- Y2HfO5 (space group No. 62): r²SCAN first moment of the normalized yttrium partial phonon density of states 183 1/cm, first moment of the normalized hafnium partial phonon density of states 182 1/cm, first moment of the normalized oxygen partial phonon density of states 425 1/cm
- AgAuSe (space group No. 4): r²SCAN+rVV10 first moment of the normalized silver partial phonon density of states 91 1/cm, first moment of the normalized gold partial phonon density of states 82 1/cm, first moment of the normalized selenium partial phonon density of states 148 1/cm
- C2H4K2N8O2 (space group P21/c): r²SCAN+rVV10 first moment of the normalized potassium partial phonon density of states 122 1/cm, first moment of the normalized carbon partial phonon density of states 954 1/cm, first moment of the normalized oxygen partial phonon density of states 358 1/cm, first moment of the normalized nitrogen partial phonon density of states 701 1/cm, first moment of the normalized hydrogen partial phonon density of states 1691 1/cm
- M'-holmium tantalate: r²SCAN first moment of the normalized holmium partial phonon density of states 138 1/cm, first moment of the normalized tantalum partial phonon density of states 188 1/cm, first moment of the normalized oxygen partial phonon density of states 464 1/cm